Calculated properties

Formula & Space group & Case & Theory & Result & lab value \\
\hline
calcium indium nitride (Ca₂InN) & #63 & - & DFT-r2SCAN & density 3.95 g/cm3; energy above the lowest-energy combination of other phases -14 meV per atom; cohesive energy 3.68 eV atom⁻¹; density of states at the Fermi energy 0.28 per eV per atom & Ca2InN (orthorhombic): density 3.915 g/cm³ (single crystal, 160 K, X-ray density from lattice parameters) \\
BaSr2CaSb2O & I4mm & - & r²SCAN+rVV10 shifted to the HSE06 gap & theoretical onset energy in excess of the band gap Eg 0.02 eV; threshold energy for direct absorption of 10 per micrometer 2.47 eV; direct absorption coefficient at 589 nm 5.0 per μm; η_max of an ideal 0.5 μm thick solar cell (direct transitions only) 31.0 % & - \\
ordered Hf₀.₅Ti₀.₅Al & #123 & - & WC+SOC & electronic DOS in a window of about ±0.2 eV centered on the Fermi energy 0.838 states/eV per atom; mean Fermi speed 3.940 10⁵ m/s & - \\
kesterite Cu₂ZnGeTe₄(001)/monoclinic Ga₂O₃(100) stack & - & - & r²SCAN+rVV10 with HSE06 band edges & VBM of Cu₂ZnGeTe₄ relative to Ga₂O₃ 3.19 eV; CBM of Cu₂ZnGeTe₄ relative to Ga₂O₃ -0.590 eV & - \\
NaSr₂TeO₆ & #14 & - & DFT-r2SCAN & net spin magnetisation including spin-orbit coupling 1.00 μB per formula unit & - \\
tungsten molybdenum boride (WMoB) & #69 & (100) surface plane & RPBE & energy of hydrogen adsorption with the revised Perdew–Burke–Ernzerhof (RPBE) functional -0.73 eV; energy of nitrogen adsorption with the revised Perdew–Burke–Ernzerhof (RPBE) functional -1.73 eV; hydrogen adsorption energy minus nitrogen adsorption energy calculated with the RPBE functional 0.996 eV & - \\
Ba2Ti6O13 & C2/m & Y substituting for Ti (site 3 of 3), 1 in 12 & PET-OMAD-S (machine-learned potential) & energy of substitution -0.55 eV & - \\
MgHfPd₂Cu₂Al₂ & #115 & - & DFT-r2SCAN & Fermi-level DOS projected onto Hf 5d orbitals (per eV per Hf atom) 0.97; Fermi-level DOS projected onto Pd 4d orbitals (per eV per Pd atom) 0.22; Fermi-level DOS projected onto Cu 3d orbitals (per eV per Cu atom) 0.12; Fermi-level DOS projected onto Al 3p orbitals (per eV per Al atom) 0.42 & - \\
intermetallic MoTi₂Al & #225 & on the lattice of MoMn2Al & DFT-PBEsol & lowest zone-center optical phonon frequency (negative if imaginary) 237.9 1/cm & - \\
nickel rhodium fluoride (NiRhF₆) & #148 & - & r²SCAN+U & average electron effective mass 12.00 m₀ & - \\
ReOF₂ & #12 & two-dimensional (2D) nanosheet, 1 layer & rVV10 & cleaving energy 0.31 J/m2 & - \\
holmium cobalt silicide (HoCoSi) & #62 & - & DFT-r2SCAN & largest local spin moment inside an atomic sphere, neglecting 4f moments 0.99 μB; average spin splitting within 1 eV below the valence band maximum 0.046 eV; average spin splitting within 1 eV above the conduction band minimum 0.068 eV; maximum current spin polarization 16 %; energy of the lowest competing magnetic order relative to the lowest altermagnetic order 18 meV per magnetic atom & - \\